DFT results

Compound & Symmetry & Method & Remark & Result \\
\hline
AcO & F-43m & r²SCAN+rVV10 & - & volume of the conventional unit cell (8 atoms) 202.0 Å³ \\
orthorhombic AgZn2GaO4 & Fmm2 & DFT (PBEsol) & doubtful: it relaxed to a cell whose proportions differ from the given one's by over 8% & volume of the conventional unit cell (32 atoms) 401.0 Å³; volume per atom 12.53 Å³ \\
monoclinic C4H12Al2B12Cl12 & P21/c & HSE06+D3 & - & volume of the conventional unit cell 1317 Å³; number of atoms in the cell 84 \\
hexagonal LiAuSe & P63/mmc & DFT (r2SCAN) & - & volume of the conventional unit cell (6 atoms) 121.7 Å³ \\
monoclinic lithium metaplumbate (Li2PbO3) & C2/c & DFT (r2SCAN) & - & volume of the conventional unit cell (Z = 8) 519.8 Å³; volume per atom 10.83 Å³ \\
wurtzite AlN & P63mc & PET-MAD-S 1.6 (machine-learned potential) & - & volume of the conventional unit cell 41.62 Å³; number of atoms in the cell 4 \\
monoclinic Sr3CaAg8 & C2 & DFT (PBEsol) & - & volume of the conventional unit cell 575.9 Å³; number of atoms in the cell 24 \\
orthorhombic TaNbP2 & Imm2 & DFT (PBEsol) & - & volume of the conventional unit cell 123.9 Å³; number of formula units Z 2 \\
tetragonal ScZrCoZn & P4mm & hybrid DFT (HSE06) & - & volume of the conventional unit cell (4 atoms) 71.28 Å³ \\
In5As2Sb3 & R3m & r²SCAN+SOC & - & volume of the conventional unit cell (hexagonal axes, 30 atoms) 974.5 Å³ \\
monoclinic nickel diphosphide & - & DFT (PBEsol) & - & volume of the conventional unit cell 170.3 Å³; number of atoms in the cell 12 \\
RbK2ZnF6 & P21/c & DFT (r2SCAN) & - & volume of the conventional unit cell (20 atoms) 343.0 Å³ \\
orthorhombic Ba2CoSb2 & Ibam & r²SCAN+rVV10 & - & volume of the conventional unit cell (20 atoms) 690.4 Å³ \\
rhombohedral RuCo3 & R-3m & hybrid DFT (HSE06) & - & volume of the conventional unit cell (hexagonal axes) 147.9 Å³; number of atoms in the cell 12; volume per atom 12.32 Å³ \\
tetragonal LaRh4As3 & P4/mmm & DFT (r2SCAN) & - & volume of the conventional unit cell 142.6 Å³; number of formula units Z 1 \\
α-PbO2-type SnO2 & Pbcn & DFT (PBE) & - & volume of the conventional unit cell 148.7 Å³; number of formula units Z 4 \\